Calculations on La3Se4 (I-43d) with r²SCAN+D3 yield a cell volume (28 atoms) of 740.6 Å³.